[r²SCAN] ScPdAgZn intermetallic [#216]: unscreened plasma energy of free electrons = 6.04 eV, lowest plasmon = 2.13 eV, width of clear window above plasmon = 0.00 eV, plasmonic quality −ε1/ε2 at 633 nm = 1.5, sunlight absorbed by an opaque piece = 33 %, daylight through a 10 nm film = 56 %
[r²SCAN] Hf4Rh12P (hafnium rhodium phosphide) [#229]: unscreened plasma energy of free electrons = 4.00 eV, lowest plasmon = 10.39 eV, sunlight absorbed by an opaque piece = 43 %, daylight through a 10 nm film = 17 %, mean interband ε2 from 800 to 2500 nm = 34
[r²SCAN] BaRhZn2Ge [P4/mmm]: unscreened plasma energy of free electrons = 3.34 eV, least unscreened plasma energy over polarisations = 3.02 eV, lowest plasmon = 12.19 eV, sunlight absorbed by an opaque piece = 56 %, daylight through a 10 nm film = 29 %, width of hyperbolic range = 0.00 eV
[r²SCAN] V2ZnAl [P4/mmm]: unscreened plasma energy of free electrons = 3.33 eV, least unscreened plasma energy over polarisations = 2.84 eV, lowest plasmon = 16.75 eV, sunlight absorbed by an opaque piece = 46 %, daylight through a 10 nm film = 15 %, width of hyperbolic range = 0.00 eV